First-principles data

With r2SCAN, we obtain for LaScAg2Sn2 (P3m1) an electron occupation of the 4d subshell per silver atom of 9.7, a centre of gravity of the occupied Ag 4d states with respect to the Fermi energy of -5.47 eV, an electron occupation of the 5s subshell per tin atom of 1.4, a centre of gravity of the occupied Sn 5s states with respect to the Fermi energy of -7.81 eV, an electron occupation of the 5p subshell per tin atom of 3.3 and a centre of gravity of the occupied Sn 5p states with respect to the Fermi energy of -2.45 eV.

Calculations on W2Fe5SiB2 (P4/mbm) with r2SCAN yield an electron occupation of the 2p subshell per boron atom of 2.7 and a centre of gravity of the occupied B 2p states with respect to the Fermi energy of -4.92 eV.

Calculations on monoclinic F6 K1 Rb2 Yb1 (P21/c) with r2SCAN yield a magnetic moment at the Yb site of 0.96 μ_B.

Calculations on orthorhombic Ba1 Ge2 Pt5 (Immm) with r2SCAN (remark: metallic, and in good metals electrons carry most of the heat) yield a B/G of 2.55, a longitudinal sound velocity v_L of 3.93 km/s, a shear wave velocity of 2.00 km/s, an average sound velocity of 2.24 km/s, a θ_D of 252 K and a minimum lattice thermal conductivity of 0.63 W/mK.

With r²SCAN+U, we obtain for pyrochlore Lu2V2O7 a root-mean-square displacement of Lu along one axis at 298 K of 0.099 Å, a root-mean-square displacement of V along one axis at 298 K of 0.077 Å and a root-mean-square displacement of O along one axis at 298 K of 0.083 Å.

Calculations on the Pnma TiSi(110)/I4/mcm Ba3SiO5(112) interface with r²SCAN+rVV10 yield a shortest interatomic distance across the interface of 1.88 Å and an interfacial dipole shift of 3.13 eV.

With r2SCAN, we obtain for orthorhombic NaClO4 (Cmcm) a B_0 of 26 GPa.

With r2SCAN, we obtain for a-Si22.5Al10.1Ta2.1O65.3 (remark: a learned potential made the glass) an energy of formation (E_form) of -2.949 eV atom⁻¹.

Calculations on monoclinic Fe1 O7 P2 (P21/m) with r²SCAN+U yield a total magnetic moment per atom of 0.6 μB/atom.

With r2SCAN, we obtain for rhombohedral Cu1 In1 Rh2 Sc4 (R-3m) an ε_1 at 633 nm of -0.39 and a dielectric loss factor ε″ at 633 nm wavelength of 6.6.

With r²SCAN+U, we obtain for orthorhombic manganese tetraborate (Cmcm) a heat of formation of -2.6 eV atom⁻¹.

Calculations on ZrNbAlC (P-3m1) with PBEsol yield a lowest q = 0 optical phonon frequency ν_opt (minus sign if imaginary) of 75.69 cm-1, a phonon-induced electrical resistivity parallel to the basal plane at 300 K of 29.48 uOhm cm, a 300 K lattice-scattering resistivity along c of 51.79 uOhm cm and an electron MFP at 300 K of 8.661 nm.